Computed values

Q: What does r²SCAN give for Ni3Ga4 in P4/mmm?
A: The ρ_calc is 8.22 g/cm^3, the energy above the lowest-energy combination of other phases is 70 meV/atom, the energy of cohesion is 3.97 eV/atom and the density of states at the Fermi level is 0.42 per eV per atom.

Task: estimate the r²SCAN+rVV10 result for CsScI3 in P6_3/mmc.
Answer: ρ_calc 4.72 g/cm^3, energy above the lowest-energy combination of other phases -9 meV/atom and density of states at the Fermi level 0.41 per eV per atom